First-principles data

DFT (LDA) gives a neutral C interstitial defect in CaRhN (calcium rhodium nitride) in P42/mmc (24 atoms per supercell, pure elements as reference) (remark: doubtful: it includes the strain energy of another functional's geometry) an E_form of 1.50 eV. DFT (r2SCAN) gives La2Pt4AgSi3 (lanthanum platinum silver silicide) in P-4m2 a hyperbolic spectral bandwidth Δ(ħω) of 0.00 eV and an average interband dielectric loss factor ε″ over the 800–2500 nm band of 32. DFT (r2SCAN) gives the Ni-Cu-Al compound NiCu4Al5 in C2/m a reflectance trough wavelength of 600 nm and a reflectivity at the dip wavelength of 46 %. hybrid DFT (HSE06) predicts that rhodonite (manganese(II) metasilicate) in P-1 has a computed band gap of 4.27 eV.